Simulation summary

| compound | symmetry | system | functional | result |
|---|---|---|---|---|
| ordered PbSe0.25Te0.75 | R-3m, No. 166 | - | BLYP | calculated E_g^dir 0.780 eV |
| copper(I) phosphide (Cu3P) | Pm-3m, No. 221 | - | optB88-vdW | calculated E_g^dir 0.875 eV |
| AsSeI | P-1 | on the lattice of AsSI | DD-r2SCANH | calculated E_g^dir 1.439 eV |
| SnZrHf2S8 | C2/m, No. 12 | ultrathin sheet, 2L | HSE06+D3(BJ) | calculated E_g^dir 2.100 eV; hole effective mass (harmonic mean over directions) 0.376 m_0 |
| Ag2HgSnSe4 | Pmn21 | +2% uniaxial strain along [001], other dimensions held | HSE06 | calculated E_g^dir 0.441 eV |
| ordered Cd0.25Hg0.25Zn0.5Se | P-42m, No. 111 | in the unit cell of CdHgZn2S4 | GLLB-SC | calculated E_g^dir 1.440 eV |
| C2H6Cl5TaTe | Cmc21 | at 4 GPa | r2SCAN+rVV10 | calculated E_g^dir 1.846 eV |
| HgAg2Br2I2 | P1, No. 1 | -0.75% isotropic strain within the (010) plane | AM05 | calculated E_g^dir 1.393 eV |
| orthorhombic mercury(II) oxide | - | -2.4% isotropic strain within the (010) plane | HSE06+D3 | calculated E_g^dir 3.165 eV; hole effective mass (harmonic mean over directions) 1.236 m_0; E(ε) − E(0) 6.455 meV/atom; average in-plane stress (tensile positive) -2.675 GPa |
| ordered In0.25Ga0.25Al0.5P | Cm, No. 8 | -3% isotropic strain within the (001) plane | HSE06 | calculated E_g^dir 2.382 eV |
| InHgN3O6 | R3, No. 146 | - | HSE06 | calculated E_g^dir 2.825 eV |
| Cd2AsI | I-42d, No. 122 | - | CAM-B3LYP | calculated E_g^dir 3.783 eV |
| In4Ga3AlAs8 | P-4m2 | - | Hartree-Fock | calculated E_g^dir 6.563 eV |
| Na2YScSeS3 | Pm | - | HSE06 | calculated E_g^dir 2.759 eV |
| ordered BiSbSe0.5Te2.5 | Cm, No. 8 | - | r2SCAN | calculated E_g^dir 0.471 eV |
| B3N2P | Imm2, No. 44 | +3.6% isotropic strain within the (100) plane | BLYP | calculated E_g^dir 1.070 eV |